{"compound": "Zr2CrNiIr2Al2", "space_group": "P-4m2", "method": "r²SCAN", "plasma energy [eV]": 2.85, "root-mean-square Fermi velocity [×10⁵ m/s]": 5.17, "ρλ [×10⁻¹⁶ Ω m²]": 33.6, "smallest principal plasma frequency [eV]": 0.66, "highest plasma frequency ω_p in any direction [eV]": 4.85, "resistivity scaling figure of merit ρλ for the best axis [×10⁻¹⁶ Ω m²]": 12.0}